Q: What does r²SCAN give for Li3NpHf2S6 (C2/m)?
A: The conventional cell volume is 445.0 Å³ and the number of atoms in the cell is 24.

Task: estimate the r²SCAN+rVV10 result for tetragonal Mg$_3$CaSe$_4$ (#123).
Answer: conventional cell volume 174.3 Å³, number of atoms in the cell 8 and volume per atom 21.79 Å³

Task: estimate the r²SCAN result for monoclinic GaRbCs$_2$OS$_2$ (#14).
Answer: unit-cell volume (28 atoms) 844.8 Å³

Q: What does PBE+U give for cubic Al$_{16}$Pd$_7$Eu$_6$ (#225)?
A: The cell volume is 2225 Å³ and the number of atoms in the cell is 116.

Task: estimate the r²SCAN result for monticellite (calcium magnesium orthosilicate) (#62).
Answer: conventional cell volume 339.9 Å³ and number of atoms in the cell 28

Q: What does r²SCAN give for rhombohedral SnPb$_3$MgSe$_5$ (#160)?
A: The cell volume V (hexagonal axes) is 817.7 Å³ and the number of formula units Z is 3.

Task: estimate the r²SCAN result for tetragonal Al$_4$Ni$_2$CoMn (#123).
Answer: unit cell volume (Z = 1) 93.36 Å³ and volume per atom 11.67 Å³

Q: What does MACE-MPA-0 (machine-learned potential) give for SbGaAlAs3 (C2221) (remark: doubtful: it relaxed to a cell whose proportions differ from the given one's by over 8%)?
A: The unit cell volume (24 atoms) is 638.4 Å³ and the volume per atom is 26.60 Å³.

Task: estimate the r²SCAN result for tetragonal AgPdLaSi$_2$ (#119).
Answer: unit cell volume 189.6 Å³, number of formula units Z 2 and volume per atom 18.96 Å³

Task: estimate the PET-OMat-S (machine-learned potential) result for Ba4SnSi3Ge4 (P1).
Answer: cell volume 344.2 Å³ and number of formula units Z 1

Q: What does MACE-MPA-0 (machine-learned potential) give for tetragonal TiPb$_4$Ba$_2$O$_8$ (#139)?
A: The volume of the unit cell (30 atoms) is 569.9 Å³.

Q: What does GGA-PBE give for hexagonal perovskite rubidium nickel chloride?
A: The unit cell volume is 261.1 Å³ and the number of formula units Z is 2.

Q: What does SevenNet-0+D3(BJ) (machine-learned potential) give for In2GaAl2P3Sb2 (C2)?
A: The cell volume V (40 atoms) is 1017 Å³ and the volume per atom is 25.42 Å³.

Q: What does r²SCAN+rVV10 give for Ta3NbW2Ru2 (Pmm2)?
A: The unit cell volume is 129.2 Å³ and the number of formula units Z is 1.

Task: estimate the revPBE result for monoclinic AgAuPt$_2$ (#10).
Answer: unit cell volume 67.80 Å³ and number of formula units Z 1

Q: What does MACE-MPA-0 (machine-learned potential) give for cubic CdAu$_3$ (#221)?
A: The unit cell volume (4 atoms) is 74.54 Å³ and the volume per atom is 18.64 Å³.

Q: What does PET-MAD-S 1.6+D3(BJ) (machine-learned potential) give for KLiSb2F12 (R-3m)?
A: The unit cell volume (hexagonal axes) is 860.2 Å³, the number of formula units Z is 3 and the volume per atom is 17.92 Å³.

Q: What does GGA-PBE give for BiMn2SbO6 (R3)?
A: The cell volume V (hexagonal axes, 30 atoms) is 382.4 Å³.

Task: estimate the PET-MAD-S 1.6 (machine-learned potential) result for monoclinic PtHfS$_2$Te$_2$ (#8).
Answer: cell volume V 609.1 Å³, number of formula units Z 4 and volume per atom 25.38 Å³

Task: estimate the SevenNet-0+D3(BJ) (machine-learned potential) result for trigonal GeGaSbSe (#156).
Answer: unit cell volume 103.9 Å³, number of formula units Z 1 and volume per atom 25.98 Å³

Q: What does DFT-LDA give for hexagonal HfCsI$_3$ (#194)?
A: The cell volume (10 atoms) is 354.9 Å³.

Q: What does PET-OMat-S (machine-learned potential) give for Zn4S2SeTe (R3m)?
A: The cell volume V (hexagonal axes) is 456.7 Å³ and the number of formula units Z is 3.

Q: What does r²SCAN+U give for Cs3NiO2(O2)2 (P-1)?
A: The unit-cell volume (20 atoms) is 459.4 Å³.

Q: What does r²SCAN give for PtZn3P2 (P-4m2)?
A: The cell volume V is 95.58 Å³, the number of atoms in the cell is 6 and the volume per atom is 15.93 Å³.